At the PBEsol level, alpha-cristobalite SiO2 (P4_12_12) shows a volume of the conventional unit cell (Z = 4) of 176.7 Å³.

According to r2SCAN, AlGe3MoN5 (P1) has a cell volume (80 atoms) of 987.2 Å³.

According to PBEsol, Li4SrAs2 (R-3m) has a cell volume (hexagonal axes, Z = 3) of 393.1 Å³.

At the r2SCAN level, Ca5LaCu16Al7 (Cm) shows a unit cell volume (Z = 2) of 988.9 Å³.

At the SevenNet-l3i5 (machine-learned potential) level, CaSi2 (Fm-3m) shows a volume of the conventional unit cell of 297.0 Å³, a number of atoms in the cell of 12 and a volume per atom of 24.75 Å³.

At the HSE06 level, K27Li5Si32 (P1) shows a unit cell volume (Z = 1) of 1945 Å³.

According to LAK, Rh2Cu3 (R-3m) has a volume of the unit cell (hexagonal axes) of 215.4 Å³ and a number of atoms in the cell of 15.

At the HSE06 level, ZrSc2Pt3Cd3 (Amm2) shows a unit cell volume of 346.7 Å³, a number of formula units Z of 2 and a volume per atom of 19.26 Å³.

At the r2SCAN level, Cd(OH)F (P2_12_12_1) shows a unit cell volume (16 atoms) of 183.4 Å³ and a volume per atom of 11.46 Å³.

According to PBEsol, Au3AlSbBi (P21/m) has a cell volume of 258.4 Å³ and a number of formula units Z of 2.

According to PET-OMat-S (machine-learned potential), Mg2Er (I4_1/amd) has a unit-cell volume of 303.4 Å³ and a number of atoms in the cell of 12.

At the HSE06 level, NaBeAs (P4/nmm) shows a volume of the conventional unit cell (6 atoms) of 103.2 Å³.

According to r2SCAN, Y2Au4AlSi3 (P-4m2) has a cell volume V of 185.8 Å³, a number of formula units Z of 1 and a volume per atom of 18.58 Å³.

According to LDA, BaSO4 (I4_1/amd) has a cell volume of 369.8 Å³, a number of formula units Z of 4 and a volume per atom of 15.41 Å³.

According to r2SCAN, Zr6C3N2 (C2/m) has a unit-cell volume (22 atoms) of 305.5 Å³ and a volume per atom of 13.89 Å³.

According to N12, Cu2Si (P-62m) has a unit cell volume (Z = 3) of 109.7 Å³.